{"formula": "Ca₈Al₈O₁₉ (calcium aluminum oxide)", "sg": "Cm", "xc": "HSE06 hybrid DFT", "cell volume V [Å³]": 808.5, "number of formula units Z": 2}
{"formula": "Pd₄CuSn intermetallic", "sg": "C2/m", "xc": "r2SCAN meta-GGA", "cell volume V [Å³]": 182.4, "number of atoms in the cell": 12}
{"formula": "Be₂CuAlTe₄ (beryllium copper aluminum telluride)", "sg": "I4̄2m", "xc": "DFT (PBEsol)", "cell volume V [Å³]": 390.5, "number of atoms in the cell": 16}
{"formula": "simple cubic Ge", "xc": "WC", "cell volume V [Å³]": 19.14, "number of atoms in the cell": 1}
{"formula": "MgCdS₂ (magnesium cadmium sulfide)", "sg": "P3m1", "xc": "DFT (PBE)", "cell volume V [Å³]": 98.22, "number of formula units Z": 1}
{"formula": "Y₂ZnMg intermetallic", "sg": "P4/mmm", "xc": "PET-OMAD-S (machine-learned potential)", "cell volume V [Å³]": 96.44, "number of formula units Z": 1}
{"formula": "Rb2AsTe3", "sg": "P2", "xc": "r2SCAN+rVV10", "cell volume V [Å³]": 469.8, "number of formula units Z": 2}
{"formula": "B₂NAs", "sg": "R3m", "xc": "DFT-LDA", "cell volume V (hexagonal axes) [Å³]": 225.3, "number of atoms in the cell": 24}
{"formula": "MgNi₂P (magnesium nickel phosphide)", "sg": "Pnma", "xc": "PET-MAD-S 1.6 (machine-learned potential)", "cell volume V (Z = 4) [Å³]": 200.7}
{"formula": "NbBe2C2", "sg": "P63/mmc", "xc": "r2SCAN meta-GGA", "cell volume V (10 atoms) [Å³]": 85.90}
{"formula": "romarchite (SnO)", "xc": "DFT-LDA", "cell volume V [Å³]": 66.55, "number of atoms in the cell": 4}
{"formula": "InGa₃As₂Sb₂", "sg": "Pm", "xc": "HSE06 hybrid DFT", "cell volume V [Å³]": 217.3, "number of formula units Z": 1, "volume per atom [Å³]": 27.16}
{"formula": "CdHgZnSe₃ (cadmium mercury zinc selenide)", "sg": "Cm", "xc": "DFT (PBEsol)", "cell volume V [Å³]": 315.1, "number of atoms in the cell": 12}
{"formula": "Ba₄CaCu₂O₆(CO₃)", "sg": "Amm2", "xc": "r2SCAN meta-GGA", "cell volume V (34 atoms) [Å³]": 544.0}
{"formula": "LiCd intermetallic", "sg": "R3̄m", "xc": "DFT (PBEsol)", "cell volume V (hexagonal axes, Z = 3) [Å³]": 112.3}
{"formula": "Ni₂ZrTiO₆ (nickel zirconium titanium oxide)", "sg": "R3", "xc": "DFT (PBE)", "cell volume V (hexagonal axes) [Å³]": 326.7, "number of formula units Z": 3, "volume per atom [Å³]": 10.89}
{"formula": "TaFeB₂ (tantalum iron boride)", "sg": "Pnma", "xc": "PET-OMat-S (machine-learned potential)", "cell volume V [Å³]": 155.1, "number of formula units Z": 4}
{"formula": "BaSiF6", "sg": "R-3m", "xc": "r2SCAN meta-GGA", "cell volume V (hexagonal axes) [Å³]": 313.2, "number of formula units Z": 3}
{"formula": "Mo₃N (molybdenum nitride)", "sg": "P6₃22", "xc": "DFT-LDA", "cell volume V [Å³]": 101.7, "number of formula units Z": 2, "volume per atom [Å³]": 12.72}
{"formula": "SrAgAu4", "sg": "P-6m2", "xc": "PET-MAD-S 1.6 (machine-learned potential)", "cell volume V (6 atoms) [Å³]": 128.8}
{"formula": "TaGe₂ (tantalum germanide)", "sg": "I4/mcm", "xc": "PET-OMat-S (machine-learned potential)", "cell volume V (12 atoms) [Å³]": 219.7, "volume per atom [Å³]": 18.31}
{"formula": "Ga₃Al₄SbAs₆", "sg": "R3", "xc": "HSE06 hybrid DFT", "cell volume V (hexagonal axes, Z = 3) [Å³]": 996.2, "volume per atom [Å³]": 23.72}
{"formula": "NbZr₂O₆ (niobium zirconium oxide)", "sg": "P3̄m1", "xc": "WC", "cell volume V [Å³]": 96.09, "number of atoms in the cell": 9}
{"formula": "KIO₄", "sg": "I4₁/a", "xc": "BLYP", "cell volume V [Å³]": 467.8, "number of atoms in the cell": 24}
{"formula": "Ga3AsP2", "sg": "Cmc21", "xc": "r2SCAN meta-GGA", "cell volume V (Z = 4) [Å³]": 505.0}
{"formula": "Nb₂MnRh₉ intermetallic", "sg": "P4/mmm", "xc": "r2SCAN meta-GGA", "cell volume V [Å³]": 171.0, "number of formula units Z": 1, "volume per atom [Å³]": 14.25}
{"formula": "KCoO₂ (potassium cobalt oxide)", "sg": "Cmme", "xc": "DFT-LDA", "cell volume V [Å³]": 210.2, "number of atoms in the cell": 16, "volume per atom [Å³]": 13.14}
{"formula": "ice XIc (H₂O)", "xc": "r2SCAN meta-GGA", "cell volume V [Å³]": 120.8, "number of formula units Z": 4}
{"formula": "LaScSe2O2", "sg": "Aea2", "xc": "MACE-MPA-0 (machine-learned potential)", "cell volume V [Å³]": 447.2, "number of formula units Z": 4, "volume per atom [Å³]": 18.63}
{"formula": "BaCu2Ga", "sg": "R-3m", "xc": "r2SCAN meta-GGA", "cell volume V (hexagonal axes, 12 atoms) [Å³]": 269.6, "volume per atom [Å³]": 22.47}
{"formula": "Pd", "sg": "Fm3̄m", "xc": "PET-OMAD-S (machine-learned potential)", "cell volume V (4 atoms) [Å³]": 58.14, "volume per atom [Å³]": 14.54}
{"formula": "Hf₄NiPd₇Al₄ intermetallic", "sg": "P4̄3m", "xc": "DFT (PBEsol)", "cell volume V (16 atoms) [Å³]": 252.1}